Calculated properties

According to PET-OMat-S (machine-learned potential), triclinic MgZn3Si4As8 (space group #1) has a conventional cell volume of 364.0 Å³ and a number of atoms in the cell of 16.
According to r²SCAN+D4, rhombohedral Be2SiO4 (space group #148) has a conventional cell volume (hexagonal axes) of 1100 Å³ and a number of formula units Z of 18.
According to r²SCAN+rVV10, monoclinic NaTcH2Cl8 (space group #12) has a conventional cell volume of 532.8 Å³, a number of formula units Z of 2 and a volume per atom of 22.20 Å³.
At the LDA level, hexagonal MgSe2 (space group #194) shows a conventional cell volume of 146.3 Å³ and a number of atoms in the cell of 6.
At the r²SCAN+rVV10 level, trigonal ZrSnW3N6 (space group #147) shows a conventional cell volume of 284.7 Å³ and a number of atoms in the cell of 22.
According to r2SCAN, tetragonal CoPt9Al2 (space group #123) has a conventional cell volume (12 atoms) of 175.8 Å³.
At the r²SCAN+rVV10 level, tetragonal Ba2PtH4 (space group #139) shows a conventional cell volume (Z = 2) of 238.4 Å³.
At the PET-OMat-S (machine-learned potential) level, Mg2ZrSnN4 (space group P2/m) shows a conventional cell volume (8 atoms) of 92.89 Å³ and a volume per atom of 11.61 Å³.